Simulation summary

trigonal HfZrBiSb in P-3m1 / DFT-PBEsol / cell volume (8 atoms): 197.4 Å³
cubic MnFeSb in F-43m / DFT (r2SCAN) / volume of the unit cell: 217.3 Å³ / number of atoms in the cell: 12 / volume per atom: 18.11 Å³